{"formula": "GaLa2Si2", "sg": "C2/m", "xc": "DFT-r2SCAN", "elastic constant (C11) [GPa]": 143, "elastic constant (C12) [GPa]": 26.6, "elastic constant (C13) [GPa]": 30.7, "elastic constant (C22) [GPa]": 139, "elastic constant (C23) [GPa]": 58.2, "elastic constant (C33) [GPa]": 136}
{"formula": "Hf6C4As", "sg": "Cmcm", "xc": "DFT-r2SCAN", "mean Bader charge (Hf) [e]": 1.75, "mean Bader charge (C) [e]": -2.18, "mean Bader charge (As) [e]": -1.76}
{"formula": "NaI", "sg": "Fm-3m", "experimental value": "formation enthalpy -288 kJ/mol (298 K)", "xc": "r2SCANh", "energy of formation [eV per atom]": -1.51}
{"formula": "CsKTi2O12I2", "sg": "C2", "case": "+0.8% biaxial strain in the (001) plane", "xc": "PET-MAD-S 1.6+D3(BJ) (machine-learned potential)", "energy relative to the unstrained cell [meV/atom]": 0.447, "mean in-plane stress, positive in tension [GPa]": 0.561}
{"formula": "cubic BiNa3", "experimental value": "BiNa3 (P63/mmc): density 3.7 g/cm³, formation enthalpy -191 kJ/mol", "xc": "r2SCAN+rVV10", "energy above hull [meV/atom]": 10, "cohesive energy [eV/atom]": 1.97, "density [g/cm³]": 4.27, "formation energy with spin-orbit coupling [eV/atom]": -0.472}
{"formula": "Ca2US4", "sg": "Pbam", "xc": "DFT-r2SCAN", "nearest neighbours (U–S) [Å]": 2.67, "nearest neighbours (Ca–S) [Å]": 2.86}
{"formula": "Sc3Co2In3", "sg": "P-62m", "xc": "DFT-r2SCAN", "mean Bader charge (Sc) [e]": 1.46, "mean Bader charge (Co) [e]": -1.20, "mean Bader charge (In) [e]": -0.65}
{"formula": "HfZrO4", "sg": "P21/c", "case": "(010) surface, ending in 2 O over HfZr", "xc": "DFT-r2SCAN", "surface energy [J/m²]": 1.41}